formula; symmetry; functional; energy above hull [meV/atom]; cohesive energy [eV/atom]; states at Fermi level [per eV per atom]; unenhanced Sommerfeld coefficient [mJ/(mol K²)]; density [g/cm³]; formation energy with spin-orbit coupling [eV/atom]
orthorhombic La3NiRh2In2Sn; No. 38; r2SCAN; 4; 4.70; 0.61; 12.87; 8.35; -0.767